Simulation summary

## NaC10NF14 in P-1
r2SCAN+rVV10 results
elastic stiffness constant C45: 1.3 GPa
elastic stiffness constant C46: 0.2 GPa
elastic stiffness constant C56: 1.8 GPa

## TiCrGe in I4/mmm
r2SCAN results
hyperbolic spectral bandwidth Δ(ħω): 0.00 eV
mean interband ε″ (800–2500 nm): 34

## SrNiCu2 in R3m
SCAN results
remark: doubtful: it includes the strain energy of another functional's geometry
formation enthalpy: -0.05 eV per atom

## SiS2-type beryllium chloride, vacant beryllium site
r2SCAN+rVV10 with HSE06 band edges results
emission FWHM at 300 K for electron capture in charge state -1: 0.65 eV

## ZrGe (zirconium monogermanide) in Cmcm
r2SCAN results
interband imaginary permittivity ε″ at 0.5 eV: 55
interband imaginary permittivity ε″ at 0.75 eV: 41
interband imaginary permittivity ε″ at 1 eV: 32
interband imaginary permittivity ε″ at 1.25 eV: 27
interband imaginary permittivity ε″ at 1.5 eV: 22
interband imaginary permittivity ε″ at 2 eV: 19

## V6RuCo in Pm-3
HISS results
computed electronic band gap: 0.00 eV

## Bi2SiO5 (bismuth metasilicate) in C2/c
r2SCAN results
B/G ratio: 1.49
longitudinal speed of sound: 3.45 km/s
sound velocity vT (shear mode): 2.05 km/s
mean sound speed: 2.27 km/s
θ_Debye: 276 K
minimum phonon thermal conductivity: 0.70 W/m-K

## Ca2CeMoO6 in P21/c
r2SCAN+U results
electron occupation of the 5d subshell per cerium atom: 1.5
cerium 5d band centre (filled states only, valence band top at zero): -4.33 eV
electron occupation of the 4f subshell per cerium atom: 0.9
cerium 4f band centre (filled states only, valence band top at zero): -2.66 eV
electron occupation of the 4d subshell per molybdenum atom: 3.7
molybdenum 4d band centre (filled states only, valence band top at zero): -3.94 eV

## MoTe2 on ZrSSe
HSE06 with r2SCAN's spin-orbit shift results
remark: unreliable, as it has next to no gap
computed bandgap of the bottom layer: 1.38 eV
computed bandgap of the top layer: 1.37 eV

## V3MoRh2 in Cmmm
r2SCAN results
first-neighbor distance r(V–Mo): 2.60 Å
first-neighbor distance r(V–Rh): 2.62 Å

## Y4MnSe7 in Cm
r2SCAN+rVV10 results
first-neighbor distance r(Mn–Se): 2.63 Å
first-neighbor distance r(Y–Se): 2.77 Å

## WP2O7 in P21
r2SCAN+U results
hole effective mass along the b axis: 6.7 m₀
hole effective mass mh* at 9° from [100]: 11 m₀
hole mass 9° off the ab-plane normal: 26 m₀

## GeO2/Ge(001) heterojunction with Al replacing an interfacial Ge atom, 1.55×10¹⁴ atoms/cm²
HSE06 results
remark: a nearly equal site gives another shift; a lone dopant may differ; an idealized interface; this method failed its lab check
segregation energy from bulk Ge: -2.57 eV

## PrCuSn in P63/mmc
r2SCAN results
rigidity modulus: 46.4 GPa
Young's modulus: 115 GPa
Poisson coefficient: 0.24
mass density: 7.40 g/cm^3
B: 71.3 GPa
A^U: 0.36

## MgIn4Sn5 in P4/mmm
r2SCAN results
remark: metallic, and in good metals electrons carry most of the heat
B/G ratio: 9.21
longitudinal speed of sound: 2.80 km/s
sound velocity vT (shear mode): 0.86 km/s
mean sound speed: 0.98 km/s
θ_Debye: 98 K
minimum phonon thermal conductivity: 0.29 W/m-K

## Fe(C3H6O)2(SCN)2 in P-1
r2SCAN+rVV10 results
elastic stiffness constant C24: -1.0 GPa
elastic stiffness constant C25: -0.4 GPa
elastic stiffness constant C26: 1.2 GPa
elastic stiffness constant C34: -0.2 GPa
elastic stiffness constant C35: 1.9 GPa
elastic stiffness constant C36: -1.1 GPa

## B1 aluminum nitride, nitrogen on the aluminum site
DD-RSH-CAM results
(2−/3−) thermodynamic transition level above the valence band edge: 3.27 eV
(2−/3−) thermodynamic transition level below the conduction band edge: 3.51 eV
(3−/4−) thermodynamic transition level above the valence band edge: 4.61 eV
(3−/4−) thermodynamic transition level below the conduction band edge: 2.17 eV

## YScCu2 in P4/mmm
r2SCAN results
real part of the relative permittivity at 633 nm: -1.4
Im(ε) at 633 nm: 7.7

## NpNi2Si2 in I4/mmm, +2.25% biaxial strain in the (110) plane
mBEEF results
density of states within about 0.4 eV of the Fermi energy: 0.917 states/eV per atom
spin polarisation of the electronic states near the Fermi level: -6.89 %
maximum local spin moment: 3.437 Bohr magnetons

## A15 Nb3Ga in Pm-3n
r2SCAN results
λ at the reflectance dip: 460 nm
reflectance R(λ_dip): 52 %

## RbGa2Br8 in C2/m
r2SCAN+rVV10 results
computed electronic band gap: 0.00 eV

## LuZn3N3 in P63/mmc
r2SCAN results
density of states effective mass for electrons: 0.14 m₀
effective density of states at the conduction band edge at 300 K: 1.3e+18 per cm³
gap to the next-higher conduction band: 1.09 eV
hole effective mass mh*: 0.82 m₀
hole density-of-states effective mass: 1.5 m₀
NV (300 K): 4.7e+19 per cm³

## SrCaTa2N2O4 in Pm
AM05 results
remark: doubtful
orientationally averaged effective hole mass (harmonic average): 0.699 m₀

## Hf4Os2Al3In3 in P-3m1, periodic 2/2 multilayer
r2SCAN+SOC results
formation enthalpy: -0.33 eV per atom